r2SCAN run on orthorhombic Ga1 Pt3 Si5 (Imm2), Al as a dilute alloying solute finished: solution energy of Al on the Si site = -1.12 eV, Al_Si defect relaxation volume ΔV_rel = 1.0 Å³